GdIn7Se20 (P1, #1) by r²SCAN+rVV10 -> conventional cell volume 797.4 Å³, number of formula units Z 1
SrMg8Ga4 (I4/mmm, #139) by DFT-r2SCAN -> conventional cell volume 554.8 Å³, number of atoms in the cell 26
BaGe2B6 (R3m, #160) by DFT-r2SCAN -> conventional cell volume (hexagonal axes) 398.0 Å³, number of formula units Z 3, volume per atom 14.74 Å³
MgZn2P2 (P42/nmc) by HSEsol -> conventional cell volume (Z = 8) 762.4 Å³
ZrPd9Al2 (P4/mmm, #123) by DFT-r2SCAN -> conventional cell volume (12 atoms) 180.2 Å³
half-Heusler ZrCoSb by MS2 -> conventional cell volume 220.3 Å³, number of formula units Z 4
Ti3VMn2C (P4/mmm, #123) by DFT-r2SCAN -> conventional cell volume 94.99 Å³, number of atoms in the cell 7
1T-HfSe2 (P-3m1) by r²SCAN+D3(BJ) -> conventional cell volume (3 atoms) 75.67 Å³
Ga2In3N5 (C2/m, #12) by DFT-r2SCAN -> conventional cell volume 228.9 Å³, number of formula units Z 2, volume per atom 11.44 Å³
Ca2N (R-3m, #166) by r²SCAN+rVV10 -> conventional cell volume (hexagonal axes, 9 atoms) 214.6 Å³, volume per atom 23.84 Å³
TiPtSi (Pnma, #62) by PET-MAD-S 1.6 (machine-learned potential) -> conventional cell volume (Z = 4) 177.6 Å³
La2FeReN5 (P4/mcc, #124) by DFT-r2SCAN -> conventional cell volume 231.7 Å³, number of formula units Z 2
IrPtAg2Cu6 (Pm, #6) by PET-OMat-S (machine-learned potential) -> conventional cell volume 138.4 Å³, number of atoms in the cell 10
delafossite CuGaO2 (R-3m) by DFT (LDA) -> conventional cell volume (hexagonal axes) 129.4 Å³, number of atoms in the cell 12, volume per atom 10.78 Å³
Ba2CuZrN3 (Pnma, #62) by DFT-r2SCAN -> conventional cell volume 595.6 Å³, number of formula units Z 4, volume per atom 21.27 Å³
TiWAlC (P-3m1, #164) by DFT-PBEsol -> conventional cell volume 106.2 Å³, number of formula units Z 2
Li2MgCdBiSb (Pmm2, #25) by DFT-HSE06 -> conventional cell volume (Z = 1) 152.3 Å³
B4N2PAs (R3m, #160) by DFT-PBEsol -> conventional cell volume (hexagonal axes, Z = 3) 219.0 Å³
ScNi2P2 (I4/mmm, #139) by DFT-r2SCAN -> conventional cell volume 129.0 Å³, number of formula units Z 2, volume per atom 12.90 Å³
wolframite-type ScTaO4 by DFT-r2SCAN -> conventional cell volume 139.7 Å³, number of atoms in the cell 12
Tb2MnN3 (Immm, #71) by DFT-r2SCAN -> conventional cell volume (12 atoms) 156.0 Å³
Zr2PtNiSn2 (R3m, #160) by DFT-PBE -> conventional cell volume (hexagonal axes) 372.4 Å³, number of atoms in the cell 18
zinc-blende AlP (F-43m) by DFT (LDA) -> conventional cell volume 160.7 Å³, number of formula units Z 4
CsMg4SbAs2 (P4/mmm, #123) by DFT-HSE06 -> conventional cell volume 231.8 Å³, number of formula units Z 1